Calculated properties

Crystal	Symmetry	Method	Remark	Result
monoclinic TiSiN₂O	#9	PBEsol	-	conventional cell volume (Z = 4) 281.8 Å³
tetragonal Y₇InN₇	#123	r²SCAN	-	cell volume V 231.9 Å³; number of atoms in the cell 15
Sr₂LuNbO₆ double perovskite	-	r²SCAN	-	unit-cell volume (20 atoms) 276.2 Å³
monoclinic KFeAgF₆	#5	HSE06	-	cell volume V 309.0 Å³; number of atoms in the cell 18
orthorhombic La₂AuZn₃	#25	PBEsol	-	unit-cell volume (6 atoms) 132.3 Å³
tetragonal LaLuSb	#139	r²SCAN	-	unit cell volume (12 atoms) 364.0 Å³; volume per atom 30.33 Å³
SrCuMnSe3	P21/m	SevenNet-l3i5 (machine-learned potential)	-	cell volume 273.7 Å³; number of atoms in the cell 12
Ca2In2S5	P-3m1	vdW-DF2	-	unit cell volume (9 atoms) 244.9 Å³
hexagonal Li₄NiCuN₂	#191	r²SCAN	-	unit cell volume (8 atoms) 85.84 Å³
monoclinic ordered CdSe₀.₄Te₀.₆	#8	PET-OMAD-S (machine-learned potential)	-	cell volume (20 atoms) 633.3 Å³; volume per atom 31.66 Å³
Ag5HgSbO6	P-31c	r²SCAN	-	unit cell volume 376.7 Å³; number of atoms in the cell 26
orthorhombic ZrIrSi	#62	r²SCAN+SOC	-	unit cell volume 192.3 Å³; number of formula units Z 4
orthorhombic Cd₃Zn₂Se₂Te₃	#44	PBEsol	-	unit cell volume 582.3 Å³; number of formula units Z 2
Ta2WTiO8	Pm	MACE-MPA-0 (machine-learned potential)	doubtful: it relaxed to a cell whose proportions differ from the given one's by over 8%	volume of the unit cell 144.6 Å³; number of formula units Z 1
orthorhombic Ba₄Ru₃O₁₀	#64	HSE06	-	volume of the conventional unit cell (68 atoms) 996.9 Å³
rhombohedral LaPdGa₂	#166	r²SCAN	-	cell volume (hexagonal axes) 257.3 Å³; number of formula units Z 3
zinc-blende GaP	F-43m	HSE06	-	cell volume V 163.4 Å³; number of atoms in the cell 8
tetragonal LaMo₂Si₂C	#123	LDA	-	volume of the conventional unit cell 94.83 Å³; number of formula units Z 1
rhombohedral K₂CdSe₂O₆	#166	PBE	-	cell volume (hexagonal axes, 33 atoms) 564.6 Å³
MgZnBe2Se4	I-4	r²SCAN+D3(BJ)-ATM	-	cell volume (16 atoms) 324.7 Å³
rhombohedral CaIn₂PbBr₆	#146	mBEEF	-	unit cell volume (hexagonal axes, 30 atoms) 1145 Å³
orthorhombic Zr₃CoGe₂	#62	PBEsol	-	unit cell volume 428.1 Å³; number of formula units Z 4
tetragonal CoNiCu₂	#119	PBEsol	-	unit cell volume (8 atoms) 86.71 Å³; volume per atom 10.84 Å³
tetragonal RbBa₂Bi₂O₇	#139	r²SCAN	-	conventional cell volume (24 atoms) 410.2 Å³
Mn3O4	I41/amd	r²SCAN+U	-	conventional cell volume 316.7 Å³; number of atoms in the cell 28; volume per atom 11.31 Å³
rhombohedral Y₂Ga₂AlAs₅	#160	HSE06	-	unit-cell volume (hexagonal axes, Z = 3) 810.8 Å³
monoclinic LaHgHfBi₃	#11	HSE06	-	cell volume V (12 atoms) 349.2 Å³
AuSi	P63/mmc	optB88-vdW	-	conventional cell volume 74.51 Å³; number of formula units Z 2
trigonal ordered CuS₀.₅Se₀.₅	#156	LDA	-	unit cell volume (12 atoms) 209.2 Å³; volume per atom 17.43 Å³
monoclinic InVAs₂I₂	#8	vdW-DF-cx	-	unit cell volume (12 atoms) 340.5 Å³
Th4Ge3Bi	R-3m	r²SCAN+rVV10	-	unit cell volume (hexagonal axes) 705.4 Å³; number of formula units Z 3
cubic RuSi₂	#225	PET-OMat-S (machine-learned potential)	-	volume of the conventional unit cell 183.1 Å³; number of atoms in the cell 12